DFT results

* Al$_{6}$Zn$_{3}$Ca$_{2}$ in No. 189: r2SCAN conventional cell volume 215.8 Å³, number of formula units Z 1, volume per atom 19.62 Å³
* Rb2SrF2I2 in I4/mmm: SevenNet-0 (machine-learned potential) volume of the unit cell (14 atoms) 475.3 Å³